Calculated properties

formula & symmetry & case & method & remark & result & measured \\
\hline
BaMg2SbAs & C2/m & - & GGA-PBEsol & - & bulk modulus K 44 GPa & - \\
TbBiF6 & Fm-3m & - & r2SCAN meta-GGA & - & ρ 4.52 g cm⁻³; energy relative to the most stable decomposition products 131 meV per atom & - \\
lead chloroiodide & #12 & - & HSE06 hybrid DFT & - & calculated E_gap 2.86 eV & - \\
Ba2CeO4 & #55 & - & r2SCAN meta-GGA & - & shear elastic modulus 38 GPa; elastic modulus (E) 100 GPa & - \\
WReSi & #62 & treated as non-magnetic & r2SCAN meta-GGA & - & shear elastic modulus 94 GPa; elastic modulus (E) 255 GPa & - \\
sulfur(II) bromide & #4 & - & HSE06 hybrid DFT & - & calculated E_g (direct) 2.13 eV & - \\
antiperovskite Ni3PdN & - & - & r2SCAN meta-GGA & - & root-mean-square Fermi speed ⟨v_F²⟩^(1/2) 2.60 10⁵ m/s; majority-spin plasma frequency squared minus minority-spin plasma frequency squared 3.0 eV² & - \\
InGe2I4Cl & #42 & - & r2SCAN+rVV10 & - & net magnetization 0.00 μ_B/atom & - \\
rutile niobium(IV) oxide & - & - & HSE03 & - & calculated E_gap 0.00 eV & NbO2 (I41/a): band gap 0.88 eV \\
Fe3Os3Ga2 & #115 & - & r2SCAN meta-GGA & - & average volume per atom 13.2 Å^3/atom & - \\
Ga2AlP3 & #156 & - & GGA-PBEsol & - & harmonic mean of the directional hole effective masses 0.242 m_e; arithmetic mean of the Voigt and Reuss shear moduli 50.38 GPa; modulus of elasticity (Hill average) 126.3 GPa; elastic constant C11 161.9 GPa; elastic constant C12 52.20 GPa & - \\
AlB2-type magnesium diboride & - & ε_[0001] = -0.8%, uniaxial & GGA-PBEsol & - & lattice constant a 3.067 angstrom; unit cell dimension c 3.464 angstrom; ρ 2.703 g cm⁻³; average nearest-neighbor distance 2.006 angstrom; shortest Mg nearest-neighbour distance 2.477 angstrom; longest Mg bond length in the first coordination shell 2.477 angstrom & unstrained MgB2 (AlB2 type, P6/mmm): density 2.62 g/cm³ (powder, directly measured); unstrained MgB2 (hexagonal, P6/mmm): a = 3.086, c = 3.521 Å \\
AlNbN2Br2 & #6 & 2D form, N = 2 layers & PET-OMAD-S+D3(BJ) (machine-learned potential) & - & cleaving energy 0.57 J/m² & - \\
PtPo2 & #164 & - & r2SCAN+rVV10 & - & average volume per atom 27.6 Å^3/atom & - \\
K2IrAs2 & #38 & - & GGA-PBE & - & ρ 4.98 g cm⁻³; energy relative to the most stable decomposition products 122 meV per atom; cohesion energy 3.31 eV atom⁻¹; density of states at the Fermi level 0.60 per eV per atom & - \\
NiPS & #198 & - & r2SCAN meta-GGA & the magnetic order is undecided & maximum local magnetic moment 0.45 Bohr magnetons; magnetization 0.15 T; magnitude of the spin polarization at the Fermi level 45 %; energy change from FM to the most stable non-FM ordering 1 meV per magnetic atom & - \\